Simulation summary

Q: What does MACE-MPA-0 (machine-learned potential) give for Ir2Co3PtFe2 (Pmmm, No. 47)?
A: The enthalpy of formation is -0.01 eV/atom.

Task: estimate the r2SCAN meta-GGA result for SnMg22Te24 (Pmm2, No. 25).
Answer: enthalpy of formation -0.99 eV/atom